Simulation summary

formula; space group; method; conventional cell volume [Å³]; number of atoms in the cell; volume per atom [Å³]
Al₃As₃Ga₂P₂; No. 8; GFN1-xTB (tight binding); 442.7; 20; 22.13